Simulation summary

Within r2SCAN+U+rVV10, MnV3O(OH)10·H2O (P1, no. 1) is found to have a unit cell volume (28 atoms) of 214.2 Å³.
Y3Sc3Zn2N2 (R-3m) was studied in DFT-PBEsol, where its unit-cell volume (hexagonal axes) equals 1120 Å³, its number of formula units Z equals 6 and its volume per atom equals 18.66 Å³.
HfO2 (C2/m) was studied in DFT-r2SCAN, where its unit-cell volume equals 343.6 Å³, its number of atoms in the cell equals 24 and its volume per atom equals 14.32 Å³.
Within DFT-r2SCAN, TiRu2Al5Si (C2, no. 5) is found to have a unit-cell volume (18 atoms) of 256.1 Å³.
Within DFT (LDA), TiCoCl6 (R3, no. 146) is found to have a volume of the conventional unit cell (hexagonal axes, 24 atoms) of 485.8 Å³ and a volume per atom of 20.24 Å³.
GeS2 (P2_1/c, no. 14) was studied in HSE06+D3, where its unit-cell volume equals 278.4 Å³ and its number of atoms in the cell equals 12.
Within DFT-PBEsol, Li2CuSb (F-43m, no. 216) is found to have a unit cell volume of 244.8 Å³ and a number of formula units Z of 4.
Sr2ZrSnO6 (P4/mmm) was studied in DFT-PBE, where its unit cell volume (10 atoms) equals 141.9 Å³.
B3N2As (P3m1, no. 156) was studied in GFN1-xTB (tight binding), where its cell volume V (Z = 1) equals 50.23 Å³ and its volume per atom equals 8.371 Å³.
Within r2SCAN+rVV10, Sc2Te3 (P-3m1, no. 164) is found to have a volume of the unit cell (5 atoms) of 152.8 Å³.
Within GFN1-xTB (tight binding), NbMo3S2Se6 (P3m1) (remark: doubtful: it relaxed to a cell whose proportions differ from the given one's by over 8%) is found to have a conventional cell volume of 225.8 Å³ and a number of formula units Z of 1.
Within r2SCAN+U+rVV10, CuMnBr4 (P2/c, no. 13) is found to have a conventional cell volume of 306.5 Å³ and a number of formula units Z of 2.
CaGa2 (Fd-3m, no. 227) was studied in SCAN, where its volume of the unit cell equals 488.3 Å³, its number of atoms in the cell equals 24 and its volume per atom equals 20.35 Å³.
Li2CdCl2Br2 (Cmmm, no. 65) was studied in PBEsol+D3(BJ), where its volume of the unit cell (Z = 2) equals 291.4 Å³ and its volume per atom equals 20.81 Å³.
Within r2SCANh, Li5SbO5 (C2/m, no. 12) is found to have a cell volume (Z = 2) of 210.5 Å³.
Within DFT-PBEsol, Sc5C3N (P6_3mc, no. 186) is found to have a volume of the unit cell of 274.6 Å³, a number of atoms in the cell of 18 and a volume per atom of 15.26 Å³.
Within DFT-HSE06, CuAgAl2S3Te (Cm, no. 8) is found to have a cell volume (Z = 2) of 349.6 Å³ and a volume per atom of 21.85 Å³.
Within vdW-DF-cx, fluorite-type CoSi2 is found to have a unit-cell volume of 153.7 Å³, a number of atoms in the cell of 12 and a volume per atom of 12.81 Å³.
Li6CrI8 (I4/mmm) was studied in r2SCAN+U+rVV10, where its unit-cell volume (Z = 2) equals 839.4 Å³.
SnB6O4N4 (P1, no. 1) was studied in DFT-r2SCAN, where its unit cell volume equals 161.4 Å³, its number of formula units Z equals 1 and its volume per atom equals 10.76 Å³.
Within DFT-PBEsol, ordered Ta0.5Nb0.5Co2 (R-3m, no. 166) is found to have a cell volume V (hexagonal axes) of 438.4 Å³ and a number of atoms in the cell of 36.
WMo (Cmmm) was studied in rev-vdW-DF2, where its cell volume (4 atoms) equals 63.35 Å³ and its volume per atom equals 15.84 Å³.
Ti6Al2C (P-62m, no. 189) was studied in HSE12s, where its cell volume V (Z = 1) equals 132.9 Å³.
Within DFT-r2SCAN, SrCa2Zn8Ga (R-3m, no. 166) is found to have a volume of the unit cell (hexagonal axes, Z = 3) of 680.8 Å³.